Simulation summary

r2SCAN gives AgCuGeF6 (P-31c) a Vzz at the Ag nucleus of 0.80 ×10²¹ V/m², an EFG asymmetry parameter η at the Ag site of 0.00, a Vzz at the Cu nucleus of 3.29 ×10²¹ V/m², an EFG asymmetry parameter η at the Cu site of 0.00, an absolute value of eQV_zz/h at the copper nucleus of 17.5 MHz and a highest zero-field quadrupole resonance frequency of the Cu nuclei of 8.76 MHz.
r²SCAN+U predicts that Ba2Cu2FeF12 (P-1) has a Vzz at the Ba nucleus of 2.04 ×10²¹ V/m², an EFG asymmetry parameter η at the Ba site of 0.49, an absolute value of eQV_zz/h at the barium nucleus of 11.7 MHz, a highest zero-field quadrupole resonance frequency of the Ba nuclei of 6.06 MHz, a Vzz at the Cu nucleus of 10.8 ×10²¹ V/m² and an EFG asymmetry parameter η at the Cu site of 0.13.
r2SCAN predicts that Ti3Nb3Sn2 (R32) has a Vzz at the Ti nucleus of -1.51 ×10²¹ V/m², an EFG asymmetry parameter η at the Ti site of 0.03, an absolute value of eQV_zz/h at the titanium nucleus of 9.04 MHz, a highest zero-field quadrupole resonance frequency of the Ti nuclei of 1.94 MHz, a Vzz at the Nb nucleus of 7.54 ×10²¹ V/m² and an EFG asymmetry parameter η at the Nb site of 0.02.
r2SCAN predicts that La3RhIn5 (P-62m) has a Vzz at the La nucleus of -5.82 ×10²¹ V/m², an EFG asymmetry parameter η at the La site of 0.19, an absolute value of eQV_zz/h at the lanthanum nucleus of 29.0 MHz, a highest zero-field quadrupole resonance frequency of the La nuclei of 6.19 MHz, a Vzz at the Rh nucleus of -1.97 ×10²¹ V/m² and an EFG asymmetry parameter η at the Rh site of 0.00.
r2SCAN predicts that Pd5Ag4Zn (P4/mmm) has a Vzz at the Zn nucleus of -1.00 ×10²¹ V/m², an EFG asymmetry parameter η at the Zn site of 0.00, an absolute value of eQV_zz/h at the zinc nucleus of 2.94 MHz and a highest zero-field quadrupole resonance frequency of the Zn nuclei of 0.883 MHz.
r2SCAN predicts that Y2NiGe6 (Cmmm) has a Vzz at the Y nucleus of -1.70 ×10²¹ V/m², an EFG asymmetry parameter η at the Y site of 0.71, a Vzz at the Ni nucleus of -2.36 ×10²¹ V/m², an EFG asymmetry parameter η at the Ni site of 0.25, an absolute value of eQV_zz/h at the nickel nucleus of 9.25 MHz and a highest zero-field quadrupole resonance frequency of the Ni nuclei of 4.67 MHz.
r2SCAN gives YRuAl (Pnma) a Vzz at the Al nucleus of -1.27 ×10²¹ V/m², an EFG asymmetry parameter η at the Al site of 0.33, an absolute value of eQV_zz/h at the aluminum nucleus of 4.49 MHz and a highest zero-field quadrupole resonance frequency of the Al nuclei of 1.32 MHz.
r²SCAN+rVV10 gives Tl5ScS4 (C2/m) a Vzz at the Sc nucleus of -0.64 ×10²¹ V/m², an EFG asymmetry parameter η at the Sc site of 0.56, an absolute value of eQV_zz/h at the scandium nucleus of 3.43 MHz and a highest zero-field quadrupole resonance frequency of the Sc nuclei of 0.710 MHz.
r2SCAN gives Sr3Rh4Pb13 (Pm-3n) a Vzz at the Sr nucleus of 3.63 ×10²¹ V/m², an EFG asymmetry parameter η at the Sr site of 0.00, an absolute value of eQV_zz/h at the strontium nucleus of 26.7 MHz, a highest zero-field quadrupole resonance frequency of the Sr nuclei of 4.46 MHz, a Vzz at the Rh nucleus of 2.65 ×10²¹ V/m² and an EFG asymmetry parameter η at the Rh site of 0.00.
r²SCAN+U predicts that Cr2(PO4)I (P21/c) has a Vzz at the P nucleus of -2.49 ×10²¹ V/m², an EFG asymmetry parameter η at the P site of 0.09, a Vzz at the I nucleus of 15.7 ×10²¹ V/m², an EFG asymmetry parameter η at the I site of 0.84, an absolute value of eQV_zz/h at the iodine nucleus of 261 MHz and a highest zero-field quadrupole resonance frequency of the I nuclei of 70.8 MHz.
r²SCAN+U+rVV10 gives BiW2O2Cl8 (P-1) a Vzz at the Bi nucleus of -48.1 ×10²¹ V/m², an EFG asymmetry parameter η at the Bi site of 0.31, an absolute value of eQV_zz/h at the bismuth nucleus of 491 MHz and a highest zero-field quadrupole resonance frequency of the Bi nuclei of 81.2 MHz.
r2SCAN gives VFeIr6 (P4/mmm) a Vzz at the V nucleus of 0.09 ×10²¹ V/m², an absolute value of eQV_zz/h at the vanadium nucleus of 0.111 MHz, a highest zero-field quadrupole resonance frequency of the V nuclei of 0.022 MHz and a Vzz at the Fe nucleus of -0.92 ×10²¹ V/m².